With DFT (r2SCAN), we obtain for RuNiMgSi in F-43m a heat of formation of -0.39 eV per atom. With vdW-DF3-opt2, we obtain for chalcopyrite copper gallium disulfide a heat of formation of -0.67 eV per atom. With DFT (r2SCAN), we obtain for Zr2Al3C4 in P63/mmc a heat of formation of -0.61 eV per atom. With HSE06+D3(BJ), we obtain for Sn4S6TeSe in Cm a heat of formation of -0.51 eV per atom. With DFT-LDA, we obtain for Mg6S3SeTe2 in Cm (remark: doubtful: it includes the strain energy of another functional's geometry) a heat of formation of -1.22 eV per atom. With PET-OMAD-S (machine-learned potential), we obtain for Sn2Ge2PAs3 in C2 a heat of formation of 0.13 eV per atom. Calculations on BiSnAu in C2 with TM yield a heat of formation of 0.00 eV per atom. Calculations on niobium iron antimonide in F-43m with rev-vdW-DF2 yield a heat of formation of -0.35 eV per atom. Calculations on zircon (ZrSiO4) with rev-vdW-DF2 yield a heat of formation of -3.30 eV per atom. In the lab, it shows a formation enthalpy of -2033.4 kJ/mol (zircon, 298 K). Calculations on Ru5NbZr2Si2 in P4/mbm with DFT (r2SCAN) yield a heat of formation of -0.72 eV per atom. With DFT (r2SCAN), we obtain for Sn3AuPd12 in P4/mmm (remark: doubtful: it includes the strain energy of another functional's geometry) a heat of formation of -0.37 eV per atom. Calculations on NpTlO3 in P4/mbm with r2SCAN+U yield a heat of formation of -2.51 eV per atom. Calculations on TlRuIrSc3 in I4/mmm with SG4 yield a heat of formation of -0.66 eV per atom. With DFT (r2SCAN), we obtain for CaMg2(SO4)3 in P63/m a heat of formation of -2.21 eV per atom. Calculations on AlNb14Ta in P4/mmm with DFT (r2SCAN) yield a heat of formation of -0.04 eV per atom. Calculations on Al8P7As in F-43m with DFT-LDA (remark: doubtful: it includes the strain energy of another functional's geometry) yield a heat of formation of -0.61 eV per atom. Calculations on AuBrCl in P21/m with vdW-DF3-opt2 yield a heat of formation of -0.32 eV per atom. Calculations on SnTaBa2O6 in P4/mmm with hybrid DFT (HSE06) yield a heat of formation of -2.59 eV per atom. With DFT (r2SCAN), we obtain for SnCo2Y6 in Immm a heat of formation of -0.28 eV per atom. Calculations on AlB4N2P3 in R3m with hybrid DFT (HSE06) (remark: doubtful: it includes the strain energy of another functional's geometry) yield a heat of formation of -0.22 eV per atom. With HSE06+D3(BJ), we obtain for TiV2SnS8 in P2/m a heat of formation of -1.04 eV per atom. Calculations on Tl4O4C in P2_1/m with DFT (r2SCAN) yield a heat of formation of -1.00 eV per atom. With N12, we obtain for InRhU in P-62m a heat of formation of -0.38 eV per atom. With r2SCAN0, we obtain for ε-SnCu3 in Cmcm a heat of formation of -0.04 eV per atom. In experiments on SnCu3 (ε), the formation enthalpy is -31 kJ/mol (298 K). Calculations on GaIn2Zn2Ge in P-1 (P-1 atomic arrangement with 67% mixed pairs) with DFT (r2SCAN) yield a heat of formation of 0.11 eV per atom. With r2SCAN+rVV10, we obtain for TiNbSe4 in P2/m a heat of formation of -1.13 eV per atom. With DFT (r2SCAN), we obtain for a configurationally random alloy of Cd0.893Mg0.107SiAs2 in I-42d a heat of formation of -0.23 eV per atom. With DFT (PBEsol), we obtain for K2NiF4-type ZrBa2S4 a heat of formation of -1.97 eV per atom. With MS0, we obtain for In2CuAsS2 in I-4m2 (remark: doubtful: it includes the strain energy of another functional's geometry) a heat of formation of -0.38 eV per atom. Calculations on Pt6RuMg in C2/m with DFT (r2SCAN) yield a heat of formation of -0.26 eV per atom. Calculations on TiPt2Se6 in R-3 with r2SCAN+D3(BJ) yield a heat of formation of -0.66 eV per atom. Calculations on V2MgS3 in R-3c with DFT (PBEsol) yield a heat of formation of -1.05 eV per atom.